Calculated properties

## PtLaI (P4/nmm, no. 129)
DFT-PBE results
cell volume V: 198.4 Å³
number of atoms in the cell: 6

## HgNa2K2As2 (R-3m, no. 166)
DFT-HSE06 results
unit-cell volume (hexagonal axes, 21 atoms): 713.3 Å³

## α-CTa2 (P-3m1)
MACE-MPA-0 (machine-learned potential) results
conventional cell volume (Z = 1): 41.45 Å³

## Bi2Pb2Ca (Cmcm, no. 63)
DFT-r2SCAN results
unit-cell volume: 629.2 Å³
number of formula units Z: 4

## Ru3V (Pm-3m, no. 221)
MS-PBEl results
cell volume: 53.80 Å³
number of atoms in the cell: 4

## Ba2IrIn6 (P-3m1)
DFT-r2SCAN results
unit-cell volume: 253.8 Å³
number of formula units Z: 1

## ReMo2TiS8 (P3m1, no. 156)
PBE+D3(BJ) results
unit cell volume: 208.8 Å³
number of atoms in the cell: 12

## CsOsF6 (R-3m)
SevenNet-l3i5 (machine-learned potential) results
unit cell volume (hexagonal axes): 460.2 Å³
number of atoms in the cell: 24
volume per atom: 19.18 Å³

## GeSb2SeTe3 (R3m, no. 160)
rev-vdW-DF2 results
unit cell volume (hexagonal axes): 624.9 Å³
number of atoms in the cell: 21

## CaHg3Cd3O7HCl (P-3m1, no. 164)
HSE06+D3 results
unit cell volume: 511.7 Å³
number of atoms in the cell: 32
volume per atom: 15.99 Å³

## GaAu (P2_13, no. 198)
DFT-r2SCAN results
unit cell volume (Z = 4): 151.9 Å³

## Al2Ca2S2Se3 (P-3m1, no. 164)
rVV10 results
unit cell volume: 227.3 Å³
number of atoms in the cell: 9

## InAl4P5 (R3m)
r2SCAN+D3(BJ) results
unit cell volume (hexagonal axes): 637.6 Å³
number of atoms in the cell: 30

## CoPdFe (P-3m1)
MACE-MPA-0 (machine-learned potential) results
unit cell volume: 78.21 Å³
number of atoms in the cell: 6

## HfTaTeSSe2 (C2/m)
rev-vdW-DF2 results
volume of the conventional unit cell: 579.8 Å³
number of formula units Z: 4
volume per atom: 24.16 Å³

## NiTaHfSi2 (C2/m, no. 12)
DFT-r2SCAN results
conventional cell volume (Z = 4): 293.2 Å³
volume per atom: 14.66 Å³

## Mo2Cu3O9 (P-1, no. 2)
r2SCAN+U results
unit-cell volume (Z = 2): 375.2 Å³

## ZrSc2B5 (Cmcm, no. 63)
DFT-r2SCAN results
cell volume (32 atoms): 349.4 Å³

## Zn3Al (C2/m)
DFT-r2SCAN results
unit cell volume (Z = 2): 119.1 Å³
volume per atom: 14.89 Å³

## NpIn2I4Br2 (C2/m, no. 12)
r2SCAN+rVV10 results
unit cell volume: 714.6 Å³
number of formula units Z: 2

## Ni2NbV3 (P4/mmm, no. 123)
DFT (LDA) results
volume of the conventional unit cell: 75.28 Å³
number of atoms in the cell: 6

## Ba2MgSb2 (Pnma)
r2SCAN+rVV10 results
volume of the conventional unit cell: 767.0 Å³
number of atoms in the cell: 20
volume per atom: 38.35 Å³

## NiV3S6 (C2/m)
DFT-r2SCAN results
unit cell volume: 343.8 Å³
number of atoms in the cell: 20

## CrNb5 (Cmmm, no. 65)
MACE-MPA-0 (machine-learned potential) results
unit-cell volume: 205.1 Å³
number of formula units Z: 2